Computed values

r2SCAN gives YMn3Nb3Ge6 (P6mm) (remark: another spin order may be lower) a total spin moment per formula unit of 7.03 μB.
LAK gives Ta$_{3}$Mn$_{3}$Sn$_{2}$ (P$\bar{6}$m2, No. 187) (remark: another spin order may be lower) a total spin moment per formula unit of 9.30 μB.
MS-B86bl predicts that Ti$_{2}$FeAuCo$_{2}$Al$_{2}$ (P$\bar{4}$m2, No. 115) (remark: not the ground state; doubtful) has a total spin moment per formula unit of 1.25 μB.
r2SCAN gives Cs3MgGe2Br9 (R3m) a total spin moment per formula unit of 0.00 μB.
r2SCAN gives InGeSe (R$\bar{3}$m, No. 166) a total spin moment per formula unit of 0.00 μB.
r2SCAN gives Cu$_{3}$SF$_{8}$ (C222, No. 21) (remark: another spin order may be lower) a total spin moment per formula unit of 1.00 μB.
r²SCAN+rVV10 predicts that Co$_{2}$NbTe$_{6}$ (P$\bar{3}$m1, No. 164) (remark: the magnetic order is undecided) has a total spin moment per formula unit of 0.00 μB.
PBE+U predicts that CdVGeO$_{5}$ (C2/c, No. 15) (remark: another spin order may be lower) has a total spin moment per formula unit of 1.00 μB.